Calculated properties

calcium bismuth oxide (CaBi2O4) (C2/m)
functional: HSE06 hybrid DFT
theoretical electronic band gap: 2.9 eV